We ran DFT (PBEsol) on neutral Ir on the Bi site in monoclinic AgBi2IrO8 (P2/m) (24-atom supercell, referenced to the pure elements) and found that its defect formation enthalpy ΔHf is 1.07 eV. We ran HSE06 hybrid DFT on a neutral Au vacancy (next to 3 Au) in Sr2Au3Ga (Pmm2) (24-atom cell, from the pure elements) (remark: doubtful: it includes the strain energy of another functional's geometry) and found that its defect formation enthalpy ΔHf is 1.03 eV. When Vac_O⁰ (next to 2 V) in Sr3HfV2O9 (#164) (30-atom cell, from the pure elements) is calculated with DFT (PBEsol), the defect formation enthalpy ΔHf is 5.05 eV. When Si_i⁰ in SrLaSi3 (#63) (30-atom cell, from the pure elements) is calculated with r2SCAN meta-GGA, the defect formation enthalpy ΔHf is 2.58 eV. When V_O⁰ in cubic CdMn7O12 (O-rich) is calculated with r2SCAN meta-GGA, the defect formation enthalpy ΔHf is 3.67 eV. When a neutral In vacancy in Li2IrIn (F-43m) (In-rich) is calculated with r2SCAN meta-GGA, the defect formation enthalpy ΔHf is 2.36 eV. When Ga_Cu⁰ in CuGaSn2O6 (#146) (40-atom cell, from the pure elements) is calculated with HSE06 hybrid DFT (remark: doubtful: it includes the strain energy of another functional's geometry), the defect formation enthalpy ΔHf is -0.66 eV. We ran r2SCAN meta-GGA on V_W⁰ in WPt6Cu5 (#65) (W-rich) and found that its defect formation enthalpy ΔHf is 1.14 eV. We ran HSE06 hybrid DFT on Y_i⁰ in YZnGa2 (#123) (32-atom cell, from the pure elements) (remark: doubtful: it includes the strain energy of another functional's geometry) and found that its defect formation enthalpy ΔHf is -0.13 eV. We ran r2SCAN+D3(BJ) on H_i⁰ in GeO2 (#33) (24-atom cell, O-rich) and found that its defect formation enthalpy ΔHf is 1.90 eV. We ran r2SCAN meta-GGA on a neutral La vacancy in LaTi2Al20 (Fd-3m) (La-rich) and found that its defect formation enthalpy ΔHf is 3.12 eV. We ran MACE-MPA-0 (machine-learned potential) on Ge_Ag⁰ in BaMg2AgGe (#107) (25-atom cell, from the pure elements) and found that its defect formation enthalpy ΔHf is -0.49 eV. When Si_Sn⁰ in SnGe14Si (#156) (64-atom cell, from the pure elements) is calculated with DFT (PBEsol), the defect formation enthalpy ΔHf is -0.24 eV. When Ba_Ca⁰ in BaCaZnIn (#216) (32-atom cell, from the pure elements) is calculated with r2SCAN meta-GGA, the defect formation enthalpy ΔHf is 0.19 eV. We ran AM05 on V_Au⁰ (next to 10 Au) in BaAu11Zn (#2) (26-atom cell, from the pure elements) (remark: doubtful: it includes the strain energy of another functional's geometry) and found that its defect formation enthalpy ΔHf is 1.43 eV. We ran r2SCAN meta-GGA on a neutral V vacancy in VCoSi (Pnma) (V-rich) and found that its defect formation enthalpy ΔHf is 3.10 eV.